DFT results

| Compound | Method | Remark | Result |
|---|---|---|---|
| a-Hf$_{15.2}$La$_{11.2}$Al$_{5.4}$Zr$_{4.3}$O$_{63.9}$ | r²SCAN+rVV10 | a learned potential made the glass | mean Born charge (Al) 2.88 e; mean Born charge (Hf) 4.83 e; mean Born charge (La) 4.18 e; mean Born charge (O) -2.47 e; mean Born charge (Zr) 4.97 e |
| amorphous germanium-selenium (6 at.% Ge and 94 at.% Se) | r²SCAN+rVV10 | a learned potential made the glass | mean Born charge (Ge) 2.36 e; mean Born charge (Se) -0.15 e |
| a-Al$_{23.7}$La$_{9.7}$Ti$_{5.4}$O$_{61.1}$ | r²SCAN+rVV10 | a learned potential made the glass | mean Born charge (Al) 2.82 e; mean Born charge (La) 4.07 e; mean Born charge (O) -2.11 e; mean Born charge (Ti) 4.12 e |
| a-Si$_{31.6}$Al$_{7.9}$O$_{31.5}$N$_{29}$ | r²SCAN+rVV10 | a learned potential made the glass | mean Born charge (Al) 2.79 e; mean Born charge (N) -2.22 e; mean Born charge (O) -1.88 e; mean Born charge (Si) 3.21 e |
| amorphous Al60Y26Si14 oxynitride with 32% N | r²SCAN+rVV10 | a learned potential made the glass | mean Born charge (Al) 2.67 e; mean Born charge (N) -2.38 e; mean Born charge (O) -2.10 e; mean Born charge (Si) 3.01 e; mean Born charge (Y) 3.66 e |
| amorphous Si54K30B8Na8 oxide | r²SCAN+rVV10 | a learned potential made the glass | mean Born charge (B) 1.75 e; mean Born charge (K) 1.16 e; mean Born charge (Na) 1.05 e; mean Born charge (O) -1.56 e; mean Born charge (Si) 2.98 e |
| amorphous Hf oxynitride with 39% N | r²SCAN+rVV10 | a learned potential made the glass | mean Born charge (Hf) 4.90 e; mean Born charge (N) -3.30 e; mean Born charge (O) -2.70 e |
| a-Si$_{18.2}$B$_{16.4}$Al$_{1.8}$O$_{63.6}$ | r²SCAN+rVV10 | a learned potential made the glass; the cells have voids | mean Born charge (Al) 2.71 e; mean Born charge (B) 2.24 e; mean Born charge (O) -1.58 e; mean Born charge (Si) 3.25 e |
| amorphous germanium-silicon-selenium (39 at.% Ge, 17 at.% Si and 44 at.% Se) | r²SCAN+rVV10 | a learned potential made the glass | mean Born charge (Ge) 1.03 e; mean Born charge (Se) -1.65 e; mean Born charge (Si) 1.89 e |
| a-IGZO (In:Ga:Zn = 40:33:27) | r²SCAN+rVV10 | a learned potential made the glass | mean Born charge (Ga) 2.94 e; mean Born charge (In) 3.19 e; mean Born charge (O) -2.07 e; mean Born charge (Zn) 2.14 e |
| a-Al$_2$TiO$_5$ | r²SCAN+rVV10 | a learned potential made the glass | mean Born charge (Al) 3.03 e; mean Born charge (O) -2.08 e; mean Born charge (Ti) 4.37 e |
| amorphous Pb46W40Te14 oxide | r²SCAN+rVV10 | a learned potential made the glass; the cells have voids | mean Born charge (O) -2.08 e; mean Born charge (Pb) 3.33 e; mean Born charge (Te) 3.75 e; mean Born charge (W) 4.94 e |
| amorphous germanium-tellurium-sulfur (13 at.% Ge, 52 at.% Te and 35 at.% S) | r²SCAN+rVV10 | a learned potential made the glass | mean Born charge (Ge) 2.80 e; mean Born charge (S) -1.56 e; mean Born charge (Te) 0.36 e |
| amorphous Ti57Te43 oxide | r²SCAN+rVV10 | a learned potential made the glass | mean Born charge (O) -2.47 e; mean Born charge (Te) 4.55 e; mean Born charge (Ti) 5.24 e |
| amorphous Si21Se52Te27 | r²SCAN+rVV10 | a learned potential made the glass | mean Born charge (Se) -1.25 e; mean Born charge (Si) 2.36 e; mean Born charge (Te) 0.55 e |
| a-Ta$_{15.4}$Si$_{13.2}$Ti$_{2.2}$O$_{69.2}$ | r²SCAN+rVV10 | a learned potential made the glass | mean Born charge (O) -2.12 e; mean Born charge (Si) 3.83 e; mean Born charge (Ta) 5.64 e; mean Born charge (Ti) 4.42 e |
| a-Si$_{17.5}$B$_{14}$P$_{3.5}$O$_{64.9}$ | r²SCAN+rVV10 | a learned potential made the glass | mean Born charge (B) 2.23 e; mean Born charge (O) -1.55 e; mean Born charge (P) 3.44 e; mean Born charge (Si) 3.28 e |
| a-Si$_{29.1}$P$_{3.6}$O$_{67.3}$ | r²SCAN+rVV10 | a learned potential made the glass | mean Born charge (O) -1.59 e; mean Born charge (P) 3.37 e; mean Born charge (Si) 3.23 e |
| amorphous Ta48W26Ge17Ti9 oxide | r²SCAN+rVV10 | a learned potential made the glass; the cells have voids | mean Born charge (Ge) 3.95 e; mean Born charge (O) -2.21 e; mean Born charge (Ta) 6.17 e; mean Born charge (Ti) 5.03 e; mean Born charge (W) 5.34 e |
| amorphous germanium-antimony-selenium (6 at.% Ge, 45 at.% Sb and 49 at.% Se) | r²SCAN+rVV10 | a learned potential made the glass | mean Born charge (Ge) 2.42 e; mean Born charge (Sb) 2.01 e; mean Born charge (Se) -2.13 e |
| amorphous Zr32Si17Te51 oxide | r²SCAN+rVV10 | a learned potential made the glass | mean Born charge (O) -2.20 e; mean Born charge (Si) 3.79 e; mean Born charge (Te) 4.09 e; mean Born charge (Zr) 5.18 e |
| amorphous Ge21P9Se70 | r²SCAN+rVV10 | a learned potential made the glass | mean Born charge (Ge) 2.39 e; mean Born charge (P) 1.44 e; mean Born charge (Se) -0.90 e |
| a-Si$_{20.5}$Ca$_{6.3}$P$_{5.9}$Al$_{2.1}$O$_{65.2}$ | r²SCAN+rVV10 | a learned potential made the glass | mean Born charge (Al) 2.75 e; mean Born charge (Ca) 2.38 e; mean Born charge (O) -1.64 e; mean Born charge (P) 3.39 e; mean Born charge (Si) 3.22 e |
| amorphous Ti80Nb12Pb8 oxide | r²SCAN+rVV10 | a learned potential made the glass | mean Born charge (Nb) 6.46 e; mean Born charge (O) -2.67 e; mean Born charge (Pb) 3.50 e; mean Born charge (Ti) 5.30 e |
| amorphous In74Al13Hf13 oxide | r²SCAN+rVV10 | a learned potential made the glass | mean Born charge (Al) 2.87 e; mean Born charge (Hf) 4.77 e; mean Born charge (In) 3.26 e; mean Born charge (O) -2.17 e |
| amorphous Ge21Sb6Se73 | r²SCAN+rVV10 | a learned potential made the glass | mean Born charge (Ge) 2.40 e; mean Born charge (Sb) 2.44 e; mean Born charge (Se) -0.90 e |
| a-Si$_{28}$Zr$_{6.6}$B$_{1.8}$O$_{47.1}$N$_{16.5}$ | r²SCAN+rVV10 | a learned potential made the glass | mean Born charge (B) 2.01 e; mean Born charge (N) -2.23 e; mean Born charge (O) -1.89 e; mean Born charge (Si) 3.34 e; mean Born charge (Zr) 4.41 e |
| amorphous germanium-tellurium-selenium-sulfur (32 at.% Ge, 50 at.% Te, 13 at.% Se and 5 at.% S) | r²SCAN+rVV10 | a learned potential made the glass | mean Born charge (Ge) 2.23 e; mean Born charge (S) -2.12 e; mean Born charge (Se) -1.82 e; mean Born charge (Te) -0.74 e |
| amorphous germanium-arsenic-selenium (38 at.% Ge, 21 at.% As and 41 at.% Se) | r²SCAN+rVV10 | a learned potential made the glass | mean Born charge (As) -0.05 e; mean Born charge (Ge) 1.98 e; mean Born charge (Se) -1.80 e |
| amorphous Hf56La23Al21 oxide | r²SCAN+rVV10 | a learned potential made the glass | mean Born charge (Al) 2.86 e; mean Born charge (Hf) 4.84 e; mean Born charge (La) 4.20 e; mean Born charge (O) -2.40 e |
| a-In$_{32.1}$Si$_{6.6}$O$_{61.3}$ | r²SCAN+rVV10 | a learned potential made the glass | mean Born charge (In) 3.25 e; mean Born charge (O) -2.05 e; mean Born charge (Si) 3.25 e |
| amorphous silicon-nitrogen-oxygen (74 at.% Si, 17 at.% N and 9 at.% O, density 2.383 g/cm³) | r²SCAN+rVV10 | a learned potential made the glass | mean Born charge (N) -3.22 e; mean Born charge (O) -2.35 e; mean Born charge (Si) 1.03 e |